At the DFT-r2SCAN level, Ca2In6O12Ra (P-6) shows an electron effective mass of 0.26 m_e. At the DFT-r2SCAN level, Ti2B2N (R-3m) shows a formation energy of -1.38 eV/atom. At the r²SCAN+rVV10 level, CdCsErTe3 (Cmcm) shows an elastic constant (C44) of 9.4 GPa, an elastic constant (C55) of 18.6 GPa and an elastic constant (C66) of 14.8 GPa. According to DFT-r2SCAN, Sr2Pt4ZnGa3 (P-4m2) has a width of hyperbolic range of 0.00 eV and a mean interband ε2 from 800 to 2500 nm of 40. At the r²SCAN+rVV10 level, KBiGe2Cl8 (P-1) shows a mean Bader charge (K) of 0.87 e, a mean Bader charge (Bi) of 1.77 e, a mean Bader charge (Ge) of 1.20 e and a mean Bader charge (Cl) of -0.63 e. According to r²SCAN+rVV10 with HSE06 band edges, Au vacancy in BaLaAuTeSe2 (Cmcm) (in the growth that favours it most) has a formation energy with Fermi level in mid gap of 0.15 eV. According to DFT-HSE06, a substitutional F impurity at the S site in Nb2S9 (P-1) (Wyckoff site 2i, x = 0.4, y = 0.09, z = 0.21) has a transition level above valence band (0/-1) of 0.65 eV and a transition level below conduction band (0/-1) of 1.39 eV. According to DFT (LDA), Bi3SbTe6 (R3m) (remark: doubtful: it includes the strain energy of another functional's geometry) has a formation energy of -0.18 eV/atom.